Calculated properties

According to r2SCAN, Ca3SeC3 (space group P-6m2) has a cell volume (Z = 1) of 132.9 Å³.
At the r2SCAN level, ScAu6Si2 (space group P4/mmm) shows a unit cell volume of 157.9 Å³ and a number of formula units Z of 1.
At the PET-MAD-S 1.6 (machine-learned potential) level, Mg3Cd2HgS6 (space group P3m1) shows a unit cell volume (12 atoms) of 290.0 Å³.
According to r2SCAN, AgZr2 (space group I4/mmm) has a volume of the unit cell (6 atoms) of 127.8 Å³.